First-principles data

[mBEEF] MoVFeAl in P4mm (remark: doubtful; another spin order may be lower): net moment = 2.88 μB/formula unit
[DFT-r2SCAN] Lu-Pt-Sn compound LuPtSn in P-62m: net moment per formula unit = 0.00 μB
[DFT-r2SCAN] BiC8PbTe6Zr16 in Amm2: magnetic moment = 0.00 μB per formula unit
[r²SCAN+rVV10] lutetium platinum telluride Lu5PtTe4 in C2/m: magnetic moment = 0.00 μB/formula unit
[DFT-PBE] Mg-Rh-Ni compound Mg10RhNi3 in P63/mmc: net moment = 0.00 μB per formula unit
[DFT-r2SCAN] HLi3O5W in P-1: total magnetic moment = 0.00 μB per formula unit
[r²SCAN+rVV10] Br2Pb2Te in P-3m1: net magnetic moment = 0.00 μB/formula unit
[DFT-r2SCAN] Cs2Te·3H2O in P3m1: net magnetic moment per formula unit = 0.00 μB
[r²SCAN+rVV10] Ir2O7Si in P21: magnetic moment per formula unit = 0.00 μB
[DFT-PBEsol] Li2Ni2Si in R-3m: net magnetic moment = 0.00 μB per formula unit
[DFT-r2SCAN] Cr5RuRh6 in Immm: magnetic moment = 0.00 μB/formula unit
[DFT-r2SCAN] Y-In-Ga compound Y2InGa2 in P4/mbm: total spin moment = 0.00 μB per formula unit